## Ca2BN2H [Pnma, orthorhombic], n-type carriers
r2SCAN + SOC results
Seebeck coefficient at 900 K (doping 1e+18 per cm³): -738 μV/K
Seebeck coefficient at 900 K (doping 1e+19 per cm³): -539 μV/K
Seebeck coefficient at 900 K (doping 1e+20 per cm³): -342 μV/K
Seebeck coefficient at 900 K (doping 1e+21 per cm³): -158 μV/K

## augelite (Al2(PO4)(OH)3), hole transport
HSE06 + SOC results
Seebeck coefficient at 900 K (doping 1e+18 per cm³): 821 μV/K
Seebeck coefficient at 900 K (doping 1e+19 per cm³): 623 μV/K
Seebeck coefficient at 900 K (doping 1e+20 per cm³): 425 μV/K
Seebeck coefficient at 900 K (doping 1e+21 per cm³): 228 μV/K

## CaInNbO5 [C2/c, monoclinic], hole transport
HSE06 + SOC results
Seebeck coefficient at 900 K (doping 1e+18 per cm³): 802 μV/K
Seebeck coefficient at 900 K (doping 1e+19 per cm³): 604 μV/K
Seebeck coefficient at 900 K (doping 1e+20 per cm³): 405 μV/K
Seebeck coefficient at 900 K (doping 1e+21 per cm³): 204 μV/K

## ZnAuF5 [P-1], electrons
r2SCAN + SOC results
Seebeck coefficient at 900 K (doping 1e+18 per cm³): -814 μV/K
Seebeck coefficient at 900 K (doping 1e+19 per cm³): -615 μV/K
Seebeck coefficient at 900 K (doping 1e+20 per cm³): -417 μV/K
Seebeck coefficient at 900 K (doping 1e+21 per cm³): -220 μV/K